DFT results

(0 0 1) orthorhombic Ag-Cd compound Ag2Cd surface (Immm, orthorhombic), 9.0 Å thick layer by DFT (PBE) → D(E) averaged from about 0.2 eV below to about 0.2 eV above EF 0.280 states/eV per atom
trigonal AuAg2Sb (gold silver antimonide) (P-3m1, trigonal) by PBEsol+SOC → D(E) averaged from about 0.2 eV below to about 0.2 eV above EF 0.331 states/eV per atom, avg. Fermi velocity vF 9.669 10⁵ m/s
Nb (Im-3m) by DFT (PBE) → D(E) averaged from about 0.2 eV below to about 0.2 eV above EF 1.541 states/eV per atom, avg. Fermi velocity vF 5.523 10⁵ m/s
cubic NaGe3 (sodium germanide) (Pm-3m, cubic) by WC (remark: doubtful) → D(E) averaged from about 0.2 eV below to about 0.2 eV above EF 0.378 states/eV per atom, avg. Fermi velocity vF 7.305 10⁵ m/s
cubic YP (yttrium phosphide) (Fm-3m, cubic), at the lattice parameters of LaP by PBEsol+SOC → D(E) averaged from about 0.2 eV below to about 0.2 eV above EF 0.090 states/eV per atom
hexagonal LiGaAs (lithium gallium arsenide) (P63/mmc, hexagonal) by r2SCAN meta-GGA (remark: doubtful) → D(E) averaged from about 0.2 eV below to about 0.2 eV above EF 0.179 states/eV per atom
rock-salt ZrC (Fm-3m) by r2SCAN meta-GGA → D(E) averaged from about 0.2 eV below to about 0.2 eV above EF 0.134 states/eV per atom, orientationally averaged unscreened plasma frequency 3.220 eV, ρ0λ averaged over transport directions 32.36 10⁻¹⁶ Ω m²
fcc Pd by DFT-LDA → D(E) averaged from about 0.2 eV below to about 0.2 eV above EF 2.094 states/eV per atom, avg. Fermi velocity vF 3.002 10⁵ m/s